DFT (r2SCAN) gives CsNH2SO3 (cesium sulfamate) (P2_1/c, #14) a phonon cut-off frequency ν_max of 3443 cm^-1, a highest zone-centre LO frequency of 3443 cm^-1, a phonon band center of 776 cm^-1, a θD (from mean phonon frequency) of 1490 K, a largest phonon DOS gap of 1686 cm^-1 and a zero-point energy (ZPE) of 144.4 meV per atom. DFT (r2SCAN) gives Cu3(PF6)F6 (Im-3m, #229) (remark: has imaginary modes; may be too low, without LO-TO splitting) a phonon cut-off frequency ν_max of 815 cm^-1.